Simulation summary

ErSCl (space group #59)
functional: DFT (PBE)
remark: 4f moments left out
magnetic moment per formula unit: 0.00 μB